Calculated properties

We ran r2SCAN+rVV10 on a-Ge25Sb17Te14Se44 (at.%) (remark: a learned potential made the glass) and found that its harmonic specific heat at 500 K is 0.269 J/(g K) and its harmonic specific heat at 600 K is 0.270 J/(g K).

When monoclinic Rb2SrSn2S4 (space group C2/m) is calculated with r2SCAN+rVV10, the energy above hull (E_hull) is 36 meV atom⁻¹, the atomisation energy per atom is 3.81 eV/atom, the crystallographic density D_x is 3.89 g/cm³ and the SOC-corrected formation energy is -1.267 eV/atom.

When monoclinic RbBeBr3 (space group C2/m) is calculated with HSE06, the calculated direct band gap is 5.99 eV and the calculated E_gap with SO coupling is 5.91 eV.

We ran r²SCAN on PrZn2P2 (space group P-3m1) and found that its V/N is 19.7 Å3/atom.

When monoclinic CaMg2In8 (space group C2/m) is calculated with r²SCAN, the principal component of the electric field gradient at the calcium site is 0.19 ×10²¹ V/m², the Ca-site field-gradient asymmetry parameter is 0.25, the magnitude of e²qQ/h at the Ca site is 0.190 MHz, the highest nuclear quadrupole resonance frequency of calcium is 0.040 MHz, the principal component of the electric field gradient at the magnesium site is 0.18 ×10²¹ V/m² and the Mg-site field-gradient asymmetry parameter is 0.21.

When tetragonal Mn4HgO5 (space group I4/m) (ferromagnetic order) is calculated with HSE06, the largest single-site spin moment (m_max) is 4.539 Bohr magnetons.

We ran WC on trigonal Ni4In3Sn2Sb (space group P3m1) (-1.2% equibiaxial strain in (0001)) and found that its DOS near E_F (about ±0.2 eV) is 0.382 states/eV per atom.

When cubic Ca5B3N6 (space group Im-3m) is calculated with r²SCAN, the density of states at the Fermi level is 0.38 per eV per atom.

When the AlN(0001)A/cubic ZrO2(111) interface is calculated with r2SCAN+rVV10, the shortest interatomic distance across the interface is 1.81 Å.

We ran r2SCAN and HSE06 on Sr3CoON2 (space group P4/mmm) and found that its high-frequency dielectric constant is 4.99, its ionic contribution to the dielectric constant is 11.9, its refraction index is 2.23, its birefringence is 0.072, its normal-incidence reflectance below the band gap is 0.146 and its electronic polarizability volume is 17.3 Å³ per formula unit.

We ran r²SCAN on tetragonal Ba2GdO4 (space group I4/mmm) and found that its magnitude of e²qQ/h at the Gd site is 223 MHz and its highest nuclear quadrupole resonance frequency of gadolinium is 112 MHz.

When a monoclinic Sb5Se5S2(101) slab (space group C2/m) is calculated with r2SCAN+D4, the surface energy is 0.25 J/m^2.

We ran r²SCAN on tetragonal Y2PdPt3Si4 (space group P-4m2) and found that its n(Si 3p) per atom summed over filled states is 2.9 and its occupied Si 3p band center relative to the Fermi level is -4.21 eV.

When orthorhombic MgZr3Cu2NiAl2 (space group Amm2) is calculated with GGA-PBEsol, the lowest q = 0 optical phonon frequency ν_opt (minus sign if imaginary) is 123.3 cm^-1, the electron-phonon interaction constant lambda is 0.360 and the electron mean free path λ (300 K) is 3.040 nm.

When wurtzite Si0.5Ge0.5 (+2.4% shear deformation between [11-20] and [0001]) is calculated with GGA-PBEsol, the E_strained − E_unstrained is 1.709 meV atom⁻¹ and the τ is 1.074 GPa.

When monoclinic Ta2VMo6 (space group C2/m) is calculated with r²SCAN, the magnitude of e²qQ/h at the V site is 0.988 MHz and the highest nuclear quadrupole resonance frequency of vanadium is 0.209 MHz.